## Cu$_2$MnS$_3$ (Cmc2$_1$)
r2SCAN results
energy above the convex hull: 29 meV/atom
cohesive energy (E$_{coh}$): 3.86 eV/atom
DOS at the Fermi level: 0.45 per eV per atom
Sommerfeld parameter γ from the bare DOS at E$_F$: 6.36 mJ/(mol K²)
density ρ: 4.22 g/cm3

## Hf$_3$Ni$_2$CuAl$_3$ (P$\bar{6}$2m)
r2SCAN results
energy above the convex hull: 34 meV/atom
cohesive energy (E$_{coh}$): 5.36 eV/atom
DOS at the Fermi level: 0.37 per eV per atom
Sommerfeld parameter γ from the bare DOS at E$_F$: 7.83 mJ/(mol K²)
density ρ: 9.39 g/cm3
formation energy per atom including spin-orbit coupling: -0.578 eV/atom

## Mn$_2$Co$_2$Ir$_2$GaSi (P$\bar{4}$m2)
r2SCAN results
energy above the convex hull: 1 meV/atom
cohesive energy (E$_{coh}$): 5.20 eV/atom
DOS at the Fermi level: 0.32 per eV per atom
Sommerfeld parameter γ from the bare DOS at E$_F$: 6.08 mJ/(mol K²)
density ρ: 11.71 g/cm3
formation energy per atom including spin-orbit coupling: -0.488 eV/atom

## YCoP (P6$_3$/mmc)
r2SCAN results
energy above the convex hull: 165 meV/atom
cohesive energy (E$_{coh}$): 5.16 eV/atom
DOS at the Fermi level: 0.57 per eV per atom
Sommerfeld parameter γ from the bare DOS at E$_F$: 4.02 mJ/(mol K²)
density ρ: 5.87 g/cm3

## RuI$_2$Br (Amm2)
r2SCAN+rVV10 results
energy above the convex hull: 7 meV/atom
cohesive energy (E$_{coh}$): 2.99 eV/atom
DOS at the Fermi level: 0.14 per eV per atom
Sommerfeld parameter γ from the bare DOS at E$_F$: 1.28 mJ/(mol K²)
density ρ: 5.84 g/cm3
formation energy per atom including spin-orbit coupling: -0.219 eV/atom

## HfZr$_4$Ag (P4/mmm)
r2SCAN results
energy above the convex hull: 61 meV/atom
cohesive energy (E$_{coh}$): 5.34 eV/atom
DOS at the Fermi level: 1.12 per eV per atom
Sommerfeld parameter γ from the bare DOS at E$_F$: 15.84 mJ/(mol K²)
density ρ: 8.18 g/cm3
formation energy per atom including spin-orbit coupling: -0.005 eV/atom

## Sr$_3$Pt$_7$Ga$_2$ (R$\bar{3}$m)
r2SCAN results
energy above the convex hull: 3 meV/atom
cohesive energy (E$_{coh}$): 5.18 eV/atom
DOS at the Fermi level: 0.36 per eV per atom
Sommerfeld parameter γ from the bare DOS at E$_F$: 10.1 mJ/(mol K²)
density ρ: 12.71 g/cm3
formation energy per atom including spin-orbit coupling: -0.909 eV/atom

## La$_5$Tl$_3$ (I4/mcm)
r2SCAN results
energy above the convex hull: 0.0 meV/atom
cohesive energy (E$_{coh}$): 3.72 eV/atom
DOS at the Fermi level: 0.72 per eV per atom
Sommerfeld parameter γ from the bare DOS at E$_F$: 13.60 mJ/(mol K²)
density ρ: 8.15 g/cm3
formation energy per atom including spin-orbit coupling: -0.529 eV/atom

## Fe$_3$Ni$_6$Ir (P2$_1$/m)
r2SCAN results
energy above the convex hull: 73 meV/atom
cohesive energy (E$_{coh}$): 4.97 eV/atom
DOS at the Fermi level: 0.68 per eV per atom
Sommerfeld parameter γ from the bare DOS at E$_F$: 16.1 mJ/(mol K²)
density ρ: 10.36 g/cm3
formation energy per atom including spin-orbit coupling: -0.072 eV/atom

## CaYZn$_{10}$ (Pmmm)
r2SCAN results
energy above the convex hull: 0.0 meV/atom
cohesive energy (E$_{coh}$): 2.05 eV/atom
DOS at the Fermi level: 0.30 per eV per atom
Sommerfeld parameter γ from the bare DOS at E$_F$: 8.4 mJ/(mol K²)
density ρ: 6.46 g/cm3

## Sr$_2$Zn$_3$Ge (Fmmm)
r2SCAN results
energy above the convex hull: 42 meV/atom
cohesive energy (E$_{coh}$): 2.39 eV/atom
DOS at the Fermi level: 0.44 per eV per atom
Sommerfeld parameter γ from the bare DOS at E$_F$: 6.18 mJ/(mol K²)
density ρ: 4.98 g/cm3

## TaRu$_2$Zn (P4/mmm)
r2SCAN results
energy above the convex hull: 62 meV/atom
cohesive energy (E$_{coh}$): 5.85 eV/atom
DOS at the Fermi level: 0.58 per eV per atom
Sommerfeld parameter γ from the bare DOS at E$_F$: 5.52 mJ/(mol K²)
density ρ: 12.9 g/cm3
formation energy per atom including spin-orbit coupling: -0.349 eV/atom

## Sr$_4$Pt$_3$Ag (Pmm2)
r2SCAN results
energy above the convex hull: 13 meV/atom
cohesive energy (E$_{coh}$): 4.13 eV/atom
DOS at the Fermi level: 0.27 per eV per atom
Sommerfeld parameter γ from the bare DOS at E$_F$: 5.20 mJ/(mol K²)
density ρ: 7.92 g/cm3
formation energy per atom including spin-orbit coupling: -0.700 eV/atom

## Ir$_3$Pt (P4/mmm)
r2SCAN results
energy above the convex hull: 40 meV/atom
cohesive energy (E$_{coh}$): 6.72 eV/atom
DOS at the Fermi level: 1.00 per eV per atom
Sommerfeld parameter γ from the bare DOS at E$_F$: 9.44 mJ/(mol K²)
density ρ: 22.13 g/cm3
formation energy per atom including spin-orbit coupling: 0.040 eV/atom

## Pd$_5$AuGe (P4/mmm)
r2SCAN results
energy above the convex hull: 9 meV/atom
cohesive energy (E$_{coh}$): 4.25 eV/atom
DOS at the Fermi level: 0.36 per eV per atom
Sommerfeld parameter γ from the bare DOS at E$_F$: 5.95 mJ/(mol K²)
density ρ: 11.97 g/cm3
formation energy per atom including spin-orbit coupling: -0.282 eV/atom

## TaMo6 (I4/mmm)
r2SCAN results
energy above the convex hull: 0.0 meV/atom
cohesive energy (E$_{coh}$): 6.05 eV/atom
DOS at the Fermi level: 0.39 per eV per atom
Sommerfeld parameter γ from the bare DOS at E$_F$: 6.37 mJ/(mol K²)
density ρ: 11.27 g/cm3
formation energy per atom including spin-orbit coupling: -0.085 eV/atom